Simulation summary

We ran r2SCAN+rVV10 on Ag2 Si1 Te3 (space group #9) and found that its principal component of the electric field gradient at the silicon site is -2.44 ×10²¹ V/m² and its EFG asymmetry parameter η at the Si site is 0.82.
When Sb3 Se1 Zr5 (space group #193) is calculated with r2SCAN, the magnetic moment per atom is 0.00 μB per atom.